We ran r²SCAN on MoCoP2 (space group P63/mmc) and found that its volume of the unit cell (Z = 2) is 104.4 Å³.